Simulation summary

With r2SCAN with HSE06 band edges, we obtain for tin incorporated on the indium sublattice in ordered CuIn0.5Ga0.5S2 (I-4) a number of unpaired electrons in the +1 charge state of 0.00, a number of unpaired electrons in the 0 charge state of 1 and a number of unpaired electrons in the -1 charge state of 0.00.